Simulation summary

We ran DFT-HSE06 on MoZn2Ga (space group P4/mmm) and found that its mean atomic volume is 14.4 A^3/atom.
When graţianite (MnBi2S4) (spins alternating (001) planes) is calculated with DFT-r2SCAN, the mean atomic volume is 24.0 A^3/atom.
When BaGaBi (space group P6_3mc) is calculated with r2SCAN+rVV10, the mean atomic volume is 33.6 A^3/atom.
When Mg8Zn2Ga (space group C2/m) is calculated with DFT-r2SCAN, the mean atomic volume is 20.0 A^3/atom.
We ran DFT-r2SCAN on Zr3NiPd3As4 (space group Pm) and found that its mean atomic volume is 17.7 A^3/atom.
We ran MACE-MPA-0+D3(BJ) (machine-learned potential) on Na2SrSe2 (space group P-3m1) and found that its mean atomic volume is 27.0 A^3/atom.
When KCeAuSe3 (space group Cmcm) is calculated with r2SCAN+rVV10, the mean atomic volume is 27.0 A^3/atom.
We ran DFT-r2SCAN on Ti3Ge (space group Pm-3n) and found that its mean atomic volume is 16.0 A^3/atom.